Simulation summary

Q: What does r2SCAN meta-GGA give for CaEu₄F₁₀ (space group Immm) (remark: the magnetic order is undecided)?
A: The total magnetic moment is 28.00 μB per formula unit.

Q: What does mBEEF give for corundum divanadium trioxide (space group R3̄c) (remark: other calculations of this phase find no net moment)?
A: The total spin moment is 4.0 μB per formula unit.

Q: What does HSE06 hybrid DFT give for Ca₃Al₂Sn₂SiO₁₂ (space group I4₁/acd)?
A: The net moment per formula unit is 0.00 μB.

Q: What does r2SCAN+SOC give for WFe₂ (space group Fd3̄m)?
A: The magnetic moment per formula unit is 4.94 μB.

Q: What does DFT (PBEsol) give for MnCo2In (space group Fm-3m) (remark: other calculations of this phase find no net moment)?
A: The magnetic moment is 4.29 μB per formula unit.

Q: What does r2SCAN+U give for TiV₃O₈ (space group P1)?
A: The magnetic moment is 3.0 μB/formula unit.

Q: What does r2SCAN meta-GGA give for Sc₂InS₄ (space group C2)?
A: The total spin moment per formula unit is 0.00 μB.

Q: What does HSE06 hybrid DFT give for PbFe₄O₇ (space group P2₁/m)?
A: The net moment is 0.00 μB/formula unit.

Task: estimate the DFT (PBE) result for LiCoH₃ (space group Pm3̄m).
Answer: net magnetic moment 0.00 μB per formula unit

Q: What does HSE06 hybrid DFT give for Ca₂MoO₄ (space group Pbam) (remark: the magnetic order is undecided)?
A: The magnetic moment is 2.00 μB per formula unit.

Q: What does r2SCAN+U+rVV10 give for MnSnCl₄ (space group Fdd2)?
A: The magnetic moment is 0.00 μB per formula unit.

Q: What does r2SCAN+rVV10 give for lithium scandium oxide (space group I4₁/amd)?
A: The total spin moment per formula unit is 0.00 μB.